Calculated properties

[r²SCAN] HgKS (C2/m): unit-cell volume (12 atoms) = 339.7 Å³